At the r2SCAN meta-GGA level, Ni8Al2P (Immm) shows a heat of formation of -0.4 eV atom⁻¹.
According to r2SCAN meta-GGA, Y4CoAg3 (P4/mmm) has a net magnetic moment μ of 0.1 μ_B/atom.
At the HSE06 hybrid DFT level, Pt2Al3 (P-3m1) shows a density of states N(E) averaged over approximately E_F ± 0.2 eV of 0.152 states/eV per atom.
According to r²SCAN+U, epsilon-FeO(OH) (Pmn21) has a calculated E_g (nonpolar reference) of 1.98 eV.
According to r²SCAN with HSE06 band edges, interstitial Nb in corundum-type Mg4Nb2O9 has a number of unpaired electrons (q = -1) of 0.00.
According to r²SCAN+rVV10, a-Al24.8Mg6.9B5.7Ti3.3O59.3 (remark: a learned potential made the glass) has a c_v (harmonic, 500 K) of 1.02 J g⁻¹ K⁻¹ and a c_v (harmonic, 600 K) of 1.08 J g⁻¹ K⁻¹.
According to r2SCAN meta-GGA, Sr2Pd2Ga3 (C2/m) has a nearest-neighbour Pd–Ga distance of 2.55 Å and a nearest-neighbour Sr–Pd distance of 3.09 Å.
According to r2SCAN meta-GGA, Ti3InO (Cmcm) has a max. phonon frequency of 554 cm-1, a mean vibrational frequency of 254 cm-1, a Θ_D from the first moment of the phonon DOS of 487 K, a largest gap in the phonon spectrum of 108 cm-1, a ZPVE of 47.2 meV atom⁻¹ and a mass-specific isochoric heat capacity at 298 K of 0.394 J g⁻¹ K⁻¹.
At the HSE06 hybrid DFT level, Cu2BeSnTe4 (I-4) shows a mean atomic volume of 27 Å³ per atom.
According to DFT (PBEsol), ZrFeRhGa (F-43m) (+1.5% biaxial strain in the (001) plane) has a mean atomic volume of 15 Å³ per atom.
According to DFT-LDA, Li2GaO2F (P-3m1) has a mean atomic volume of 8 Å³ per atom.
At the r²SCAN+rVV10 with HSE06 band edges level, the Au vacancy in Ca2AuSb (Fm-3m) (in the growth environment that most promotes this defect) shows a formation energy with the Fermi level at midgap of 0.62 eV.
According to HSE06 hybrid DFT, a S-on-C antisite in Al2CS (P-4m2) (remark: further charges may be stable) has a charge-state transition level (+2/+1) referenced to the VBM of 1.04 eV, a charge-state transition level (+2/+1) under the CBM of 0.15 eV, a charge-state transition level (+1/0) referenced to the VBM of 1.15 eV and a charge-state transition level (+1/0) under the CBM of 0.04 eV.
At the r2SCAN meta-GGA level, LaCuGa4 (Cmcm) shows a maximum ρλ over the transport axes of 21.2 ×10⁻¹⁶ Ω m².
At the r2SCAN meta-GGA level, NbV4Cr5 (P4/mmm) shows a calculated E_gap of 0.0 eV.
At the r2SCAN meta-GGA level, MgZnO2 (P3m1) shows a dimensionless Fröhlich coupling strength for electrons of 1.34, an electron polaron binding energy of 98 meV, an electron polaron effective mass of 0.37 m0, an α_h of 3.92, a hole-polaron binding energy E_b of 299 meV and a hole polaron effective mass of 11 m0.